{"compound": "RbCr2AsSe2", "space_group": "P-6m2", "method": "r2SCAN+rVV10", "unit cell volume (6 atoms) [Å³]": 130.7}